| formula | cell volume, lab-measured |
|---|---|
| K2SeBr6 (K2PtCl6 type (J1_1), Fm-3m, Z = 4) | 1118 Å³, or 31.07 Å³ per atom |
| Co2CrAl (L21, Fm-3m, 16 atoms per cell) | 185.2 Å³, or 11.57 Å³ per atom |